We ran r2SCAN+rVV10 on monoclinic CuMg₃SbF₅ (P2₁) and found that its cell volume V is 1051 Å³ and its number of atoms in the cell is 80.
When trigonal ThHf₂Te₆ (P3̄1m) is calculated with r2SCAN+rVV10, the unit cell volume (Z = 1) is 306.4 Å³.
We ran PET-OMat-S (machine-learned potential) on monoclinic InGa₂BAsP₃ (Cm) and found that its unit-cell volume is 323.8 Å³, its number of formula units Z is 2 and its volume per atom is 20.23 Å³.
We ran r2SCANh on wurtzite gallium mononitride (P6₃mc) and found that its cell volume is 45.12 Å³ and its number of atoms in the cell is 4.
When tetragonal CoNi₁₂Cu₃ (P4/mmm) is calculated with r2SCAN meta-GGA, the unit-cell volume is 170.5 Å³, the number of formula units Z is 1 and the volume per atom is 10.66 Å³.
When trigonal TaTiCrC (P3̄m1) is calculated with PET-OMat-S (machine-learned potential), the unit-cell volume is 108.0 Å³, the number of atoms in the cell is 8 and the volume per atom is 13.50 Å³.
We ran r2SCAN meta-GGA on orthorhombic NbNi₃Zn₂As₃ (Imm2) and found that its conventional cell volume is 271.6 Å³ and its number of atoms in the cell is 18.
We ran DFT (PBE) on orthorhombic TiWO₅ (Pmn2₁) and found that its conventional cell volume (14 atoms) is 189.5 Å³ and its volume per atom is 13.54 Å³.
We ran DFT (PBEsol) on Tl2Te (Fm-3m) and found that its conventional cell volume is 452.2 Å³ and its number of atoms in the cell is 12.
We ran r2SCAN meta-GGA on tetragonal TaV₃C₄ (I4/mmm) and found that its cell volume V is 153.1 Å³, its number of formula units Z is 2 and its volume per atom is 9.570 Å³.
When W3Ge (Pm-3n) is calculated with r2SCAN meta-GGA, the conventional cell volume (Z = 2) is 122.2 Å³.
We ran HSE06 hybrid DFT on BaRhSbO6 (P312) and found that its unit-cell volume is 137.6 Å³ and its number of atoms in the cell is 9.
We ran r2SCAN meta-GGA on Ge2Si3 (C2/m) and found that its cell volume (20 atoms) is 422.0 Å³.
We ran r2SCAN+D3 on monoclinic K₂AgIn₃Se₆ (C2/c) and found that its unit cell volume is 2868 Å³ and its number of atoms in the cell is 96.
We ran DFT (PBEsol) on tetragonal PbGe₉ (I4̄m2) and found that its unit-cell volume (Z = 2) is 488.9 Å³.
When orthorhombic SiC₃ (Imm2) is calculated with DFT (PBEsol), the unit cell volume is 128.8 Å³ and the number of atoms in the cell is 16.